DFT-r2SCAN gives La substituting for Ba in BaSF (space group C2/m) (1 in 8) a substitutional energy of -0.35 eV.
DFT-PBEsol gives ZnNaCsS2 (space group I-4m2) a V/N of 24.8 Å^3/atom.
DFT-r2SCAN gives NASICON sodium titanium phosphate a Raman shift Δν̃ of the most intense peak of 1007 cm-1, a percentage share of the strongest Raman line in the spectrum's area of 22, a scattering efficiency of the strongest Raman-active phonon of 300 ×10⁻⁹ per cm per sr, a summed Raman efficiency ΣS_i (all peaks) of 1300 ×10⁻⁹ per cm per sr and an average electronic dielectric constant of 3.52.
r2SCAN+rVV10 gives C5H4MnN2O5 (space group P21) (remark: without LO-TO splitting) a highest Γ-point phonon frequency of 3495 cm-1.
DFT-r2SCAN predicts that Al2BaP2 (space group P21/c) (at a temperature of 600 K) has a lattice contribution to the thermal conductivity parallel to a of 1.5 W/(m K), a lattice thermal conductivity along the b axis of 1.7 W/(m K) and a κL,c of 1.9 W/(m K).
DFT-r2SCAN gives PdMo4Zr9 (space group P63/mmc) an average interband contribution to Im(ε) in the 800–2500 nm range of 58.
HSE06 + SOC predicts that electrons in the conduction band of Sr2NBr (strontium nitride bromide) (space group R-3m) has a Seebeck coefficient at room temperature and a carrier concentration of 1e+18 cm⁻³ of -466 uV/K, a Seebeck coefficient at room temperature and a carrier concentration of 1e+19 cm⁻³ of -286 uV/K, a Seebeck coefficient at room temperature and a carrier concentration of 1e+20 cm⁻³ of -141 uV/K and a Seebeck coefficient at room temperature and a carrier concentration of 1e+21 cm⁻³ of -40 uV/K.
DFT-r2SCAN gives the (110) surface plane of NiIrY2 (space group Fm-3m) (film 9.5 angstroms in thickness) a near-Fermi-level density of states (DOS, window half-width ≈ 0.2 eV) of 0.588 states/eV per atom.
DFT-PBEsol predicts that GaPt2Sc (space group P63/mmc) (remark: without LO-TO splitting) has a highest Γ-point phonon frequency of 222 cm-1.
r2SCAN+rVV10 predicts that Ba6As2PO (space group P21/c) has an electron occupation of the 5p subshell per barium atom of 5.9, an occupied Ba 5p band center relative to the Fermi level of -14.28 eV, an electron occupation of the 4s subshell per arsenic atom of 1.8, an occupied As 4s band center relative to the Fermi level of -10.07 eV, an electron occupation of the 4p subshell per arsenic atom of 4.8 and an occupied As 4p band center relative to the Fermi level of -2.13 eV.
r2SCAN+rVV10 predicts that TmTb2Rb3Te6 (space group C2/m) has a conduction-band effective mass along b of 0.41 m₀, an a-axis electron effective mass of 0.41 m₀ and an electron effective mass perpendicular to the ab plane of 0.71 m₀.
r2SCAN+rVV10 gives amorphous Si87Mg13 oxynitride with 58% N (remark: a learned potential made the glass) a Cahill-Pohl minimum thermal conductivity at room temperature of 1.4 W/(m K), a Cahill–Pohl κ_min(T → ∞) of 2.0 W/(m K), a longitudinal sound velocity of 8.55 km/s and a transverse sound velocity vt of 4.95 km/s.
DFT-r2SCAN gives Ti2HfB2C2 (space group R-3m) a K0 of 248 GPa.
DFT-r2SCAN predicts that Al5NbTi2 (space group P4/mbm) has a formation energy per atom of -0.45 eV per atom.
r2SCAN+rVV10 shifted to the HSE06 gap predicts that Tl3CmS3 (space group P21/m) has a 589 nm refractive index for polarization 41° off the c-axis of 3.13, a refractive index nb at 589 nm of 3.15 and a refractive index for 589 nm light polarised at an angle of 48° to the a-axis of 3.28.
r2SCAN+U predicts that Co3MgO6 (space group C2) has a ratio of bulk to shear moduli (K/G) of 1.65, a speed of sound (longitudinal) of 6.96 km/s, a transverse wave speed cT of 4.02 km/s, an average elastic wave velocity vm of 4.47 km/s, a Debye temperature of 622 K and a κ_min of 1.8 W/(m K).
DFT-r2SCAN gives Ca2ZrS2Se2 (space group I4/mmm) (at 2 GPa) a unit cell dimension a of 4.860 angstrom, a lattice parameter c of 14.93 angstrom, a density ρ of 3.704 g/cm^3, an avg. NN distance rNN of 2.597 angstrom, a min. Ca–1NN distance of 2.801 angstrom and a longest Ca–neighbour distance in the first coordination sphere of 3.493 angstrom.
r2SCAN+rVV10 gives CuBaBr3 (space group P21/c) a magnetic moment per atom of 0.00 μB per atom.
PET-OMAD-S (machine-learned potential) predicts that CsVP2 (space group Fd-3m) has a K0 of 45 GPa.
DFT-r2SCAN predicts that LaCoNiAs2 (space group I-4m2) (no spin) has a formation energy per atom of -0.76 eV per atom.
DFT-r2SCAN predicts that the (211) surface plane of MgDy2Si2 (space group P4/mbm) has a surface energy σ of 1.39 J/m².
DFT-r2SCAN gives Al2Ru3Ge (space group Cmmm) a magnitude of CQ(Ge) of 11.5 MHz and a highest zero-field quadrupole resonance frequency of the Ge nuclei of 1.84 MHz.
r2SCAN+rVV10 with HSE06 band edges gives N at the Se position in Ga2CuAgTe2Se2 (space group C2) (at the chemical potential limit most favorable to the defect) a defect formation enthalpy with the Fermi energy at midgap of 2.00 eV.
r2SCAN+rVV10 gives Cs2NiTe2 (space group Pbam) a G of 13 GPa and an elastic modulus of 32 GPa.
DFT-r2SCAN predicts that GaZn4Sr2Si3 (space group P-4m2) has a strontium electric field gradient (Vzz) of 2.53 ×10²¹ V/m², an EFG asymmetry (Sr) of 0.38, a magnitude of CQ(Sr) of 18.7 MHz, a highest zero-field quadrupole resonance frequency of the Sr nuclei of 3.08 MHz, a gallium electric field gradient (Vzz) of -10.2 ×10²¹ V/m² and an EFG asymmetry (Ga) of 0.00.
DFT-PBEsol predicts that Hf3GeC (space group Cmcm) has a min. optical phonon freq. at Γ (imag. as negative) of 91.76 cm-1.
DFT-r2SCAN predicts that Tl substituting for Hg in AgHg2GaTe4 (space group I-42m) (1 in 8) has a unit cell dimension a of 6.490 angstrom, a lattice parameter c of 12.74 angstrom, a mean distance between the dopant and its 4 nearest neighbours of 3.016 angstrom and a relative change in volume per atom of 1.530 %.
r2SCAN+U predicts that Magnéli phase V7O13 has a magnetic moment per atom of 0.45 μB per atom.
a dielectric-dependent hybrid + SOC gives the interface of β-Ga1.5Al0.5O3 with β-AlGa0.75In0.25O3 on a (−201) β-Ga2O3 substrate a conduction band offset ΔEc (positive if lower in β-Ga1.5Al0.5O3) of 0.313 eV, a calculated band gap of β-Ga1.5Al0.5O3 of 5.41 eV and a calculated band gap of β-AlGa0.75In0.25O3 of 5.75 eV.
r2SCAN+rVV10 gives Mg2CdZnSe4 (space group I-42m) an energy above hull (E_hull) of 20 meV/atom, a cohesive energy of 3.29 eV per atom and a density ρ of 4.39 g/cm^3.
r2SCAN+rVV10 with HSE06 band edges gives a ZnGeAs2(110)/AlInP2(100) [zincblende (110)] heterostructure (remark: not checked against measurements) a valence band offset ΔEv (positive if lower in AlInP2) of 0.80 eV and a conduction band offset ΔEc (positive if lower in AlInP2) of -0.37 eV.
SevenNet-0 (machine-learned potential) predicts that NbTaGe (space group Fmmm) (under uniaxial strain of +2% in the [001] direction) has a min. optical phonon freq. at Γ (imag. as negative) of 60.62 cm-1.